Calculated properties

antiperovskite OSnSr₃; SevenNet-l3i5 (machine-learned potential); volume of the unit cell 139.2 Å³; number of atoms in the cell 5; volume per atom 27.83 Å³